Compound; Space group; Functional; Remark; Result
SiGeCl4; Pmn21; r2SCAN+D3(BJ)-ATM; -; "conventional cell volume 344.6 Å³; number of formula units Z 2"
NiAgAl2 intermetallic; Fm-3m; HSE; -; "conventional cell volume 222.9 Å³; number of atoms in the cell 16"
As4S3O; P1; rVV10; -; conventional cell volume (Z = 1) 181.9 Å³
Cu2SiSeTe2; Cmc21; AM05; -; "conventional cell volume 586.4 Å³; number of formula units Z 4"
magnesium rhodium germanide (MgRh4Ge6); I-42m; r²SCAN; -; "conventional cell volume 375.1 Å³; number of formula units Z 2"
HfSTe; P2/m; r2SCAN+rVV10; -; "conventional cell volume 160.3 Å³; number of formula units Z 2"
AgBC4N4; P-43m; PET-OMAD-S (machine-learned potential); -; "conventional cell volume (Z = 1) 184.3 Å³; volume per atom 18.43 Å³"
Ta2PtAl3 intermetallic; P63/mmc; EAM (force field); doubtful: it relaxed to a cell whose proportions differ from the given one's by over 8%; "conventional cell volume 202.3 Å³; number of atoms in the cell 12"